[r²SCAN with spin–orbit coupling] HfS2 in R-3m, no. 166 (remark: The undoped crystal's own electrons and holes change the coefficient by 10 μV/K or more up to 10¹⁸ per cm³ at 900 K, and the second set's often at heavier doping and lower temperature too. Those values hang on the gap, and on giving electrons and holes the same relaxation time. r2SCAN usually makes a gap too narrow. HSE06 gives these bands a gap of 1.75 eV): n_i at 600 K = 9.5e+14 cm^-3, n_i at 900 K = 1e+17 cm^-3